SCAN predicts that A15 Nb3Sn in Pm-3n has a conventional cell volume (Z = 2) of 148.3 Å³ and a volume per atom of 18.54 Å³. MACE-MPA-0+D3(BJ) (machine-learned potential) predicts that layered hexagonal aluminum nitride has a volume of the conventional unit cell (4 atoms) of 38.67 Å³. PBEsol predicts that La4CoIr3Ge4 in I-42m has a unit cell volume (24 atoms) of 503.2 Å³. r2SCAN+U+rVV10 predicts that WMoCl4 in Cm has a unit-cell volume of 282.5 Å³ and a number of formula units Z of 2. r²SCAN predicts that α-cristobalite silica in P41212 has a cell volume of 172.4 Å³ and a number of atoms in the cell of 12. GFN1-xTB (tight binding) predicts that W2S3Se in P-3m1 has a conventional cell volume of 209.9 Å³, a number of formula units Z of 2 and a volume per atom of 17.49 Å³. HSE06 gives La2BiSn3O6Br3 in Cm a volume of the unit cell of 598.5 Å³ and a number of formula units Z of 2. r²SCAN gives La4Y4SnGe3N2 in Amm2 a unit cell volume of 714.1 Å³, a number of formula units Z of 2 and a volume per atom of 25.51 Å³. r2SCAN+rVV10 gives bismuth arsenide (BiAs) in R3m a unit-cell volume (hexagonal axes, 6 atoms) of 167.2 Å³. PBEsol gives Nb2PbC in P63/mmc a unit cell volume of 128.9 Å³ and a number of formula units Z of 2. LDA predicts that InScSe3 in P63/mmc has a conventional cell volume of 255.5 Å³ and a number of atoms in the cell of 10. r²SCAN predicts that Co2RhAl3 in P4/mmm has a unit cell volume (Z = 1) of 72.12 Å³ and a volume per atom of 12.02 Å³. r²SCAN predicts that half-Heusler TiPtSn has a cell volume of 237.1 Å³ and a number of formula units Z of 4. r2SCAN+rVV10 predicts that Y5Ga2Sb2 in Cmce has a unit cell volume of 954.7 Å³ and a number of atoms in the cell of 36. PBEsol predicts that LaZnAs2 in P4/nmm has a volume of the unit cell (8 atoms) of 169.2 Å³ and a volume per atom of 21.15 Å³. HSE06 predicts that ScAuS2 in P3m1 has a volume of the unit cell (4 atoms) of 82.89 Å³. PET-MAD-S 1.6 (machine-learned potential) predicts that K2TlIn in F-43m has a conventional cell volume (16 atoms) of 516.9 Å³ and a volume per atom of 32.30 Å³. optPBE-vdW gives Mg3Al2Se6 in R3 a volume of the conventional unit cell (hexagonal axes, 33 atoms) of 890.5 Å³. rigid-ion Morse (force field) predicts that rutile titanium dioxide has a unit cell volume of 62.80 Å³ and a number of atoms in the cell of 6. LAK gives gallium arsenide (GaAs) in P63/mmc a unit cell volume of 79.62 Å³ and a number of atoms in the cell of 4. r²SCAN predicts that LiLu3Au2In3 in P-62m has a unit cell volume of 191.8 Å³ and a number of atoms in the cell of 9. r²SCAN predicts that TlLuCo2O6 in Pmc21 has a conventional cell volume of 203.8 Å³ and a number of atoms in the cell of 20. r2SCAN+rVV10 gives TlBi3O4I2 in Amm2 a unit cell volume (20 atoms) of 451.2 Å³ and a volume per atom of 22.56 Å³. PBEsol+SOC gives HgAt in Fm-3m a cell volume V of 275.0 Å³, a number of atoms in the cell of 8 and a volume per atom of 34.38 Å³. r²SCAN predicts that TaWMo2 in Imm2 has a conventional cell volume (Z = 2) of 129.6 Å³ and a volume per atom of 16.20 Å³. r2SCAN+rVV10 gives AlMoCl6 in P-1 a unit cell volume (16 atoms) of 359.2 Å³. PET-MAD-S 1.6 (machine-learned potential) gives Al4PAs3 in Amm2 a unit cell volume of 357.0 Å³ and a number of formula units Z of 2. r²SCAN predicts that Ba2Ag5CmS6 in C2/m has a cell volume (28 atoms) of 659.1 Å³. HSE06 gives Ta8CoSi3 in P422 a volume of the conventional unit cell (12 atoms) of 190.4 Å³. r2SCAN+rVV10 predicts that EuLu2Se4 in Pnma has a unit cell volume of 721.8 Å³ and a number of formula units Z of 4. MACE-MPA-0 (machine-learned potential) gives Ca2BiSb2 in Immm a volume of the unit cell of 311.5 Å³ and a number of atoms in the cell of 10. r²SCAN gives Zr2Ag in Immm a volume of the unit cell of 127.8 Å³ and a number of formula units Z of 2.